Simulation summary

- Ba2LaMoO6 in P2_1/c: r²SCAN+U me* (7° from c*) 5.3 m_e, conduction-band effective mass normal to that direction 0.75 m_e
- TaCoP in Pnma: r2SCAN d ln M/d ln V 2.17, B 264 GPa
- Cu2GeTeS2 in Imm2: r2SCAN energy above the ground-state hull 25 meV atom⁻¹, cohesive energy of the solid 3.61 eV per atom, volumetric mass density 5.19 g/cm³, formation energy per atom including spin-orbit coupling -0.298 eV per atom
- Hf2PdP2 in P6_3/mmc: r2SCAN total DOS at the Fermi energy calculated with SOC 0.17 per eV per atom